DFT results

With DFT-r2SCAN, we obtain for Mg3RhCu2In3 (P-62m) an interband contribution to ε2 at 0.5 eV of 100, an interband contribution to ε2 at 0.75 eV of 101, an interband contribution to ε2 at 1 eV of 68, an interband contribution to ε2 at 1.25 eV of 45, an interband contribution to ε2 at 1.5 eV of 27 and an interband contribution to ε2 at 2 eV of 16.

Calculations on Y2Au3InAl4 (P-4m2) with DFT-r2SCAN yield an interband contribution to ε2 at 3 eV of 14 and an interband contribution to ε2 at 5 eV of 6.3.

Calculations on Sc4Fe7Ge6 (Im-3m) with DFT-r2SCAN yield an interband contribution to ε2 at 0.5 eV of 66, an interband contribution to ε2 at 0.75 eV of 47, an interband contribution to ε2 at 1 eV of 42, an interband contribution to ε2 at 1.25 eV of 36, an interband contribution to ε2 at 1.5 eV of 22 and an interband contribution to ε2 at 2 eV of 18.

With r2SCAN+U+rVV10, we obtain for CuMn3O8 (R-3m) an interband contribution to ε2 at 3 eV of 7.5 and an interband contribution to ε2 at 5 eV of 6.5.